First-principles data

Mg2MoO4(SeO3) [P21]
functional: r2SCAN
maximum Pockels coefficient r_max: 1.87 pm/V
maximum electro-optic figure of merit n³r: 10.2 pm/V
maximum electro-optic figure of merit n³r/ε (ε along the field): 1.50 pm/V

10H-SiC [P3m1]
functional: r2SCAN
maximum Pockels coefficient r_max: 0.29 pm/V
maximum electro-optic figure of merit n³r: 4.89 pm/V
maximum electro-optic figure of merit n³r/ε (ε along the field): 0.50 pm/V